Simulation summary

formula & symmetry & theory & result \\
\hline
tetragonal ThNAt & #129 & r²SCAN+D3(BJ) & theoretical smallest direct gap 2.936 eV \\
orthorhombic SrBiO$_2$Br & #63 & DFT-r2SCAN & n-type DOS effective mass 1.1 m0; effective density of states in the conduction band at room temperature 2.7e+19 cm^-3; energy difference between the first and second conduction bands 0.54 eV; valence-band hole effective mass 2.5 m0; DOS effective mass m*$_{DOS}$ (holes) 5.9 m0; effective density of states in the valence band at room temperature 3.6e+20 cm^-3 \\
orthorhombic Y$_2$HfO$_5$ & #62 & DFT-r2SCAN & V$_{zz}$ at the Hf nucleus 15.8 ×10²¹ V/m²; asymmetry parameter of the electric field gradient at Hf 0.38; magnitude of e²qQ/h at the Hf site 1289 MHz; highest nuclear quadrupole resonance frequency of hafnium 272 MHz \\
monoclinic CaMgAlPN$_4$ & #7 & DFT-r2SCAN & bulk modulus K 153 GPa \\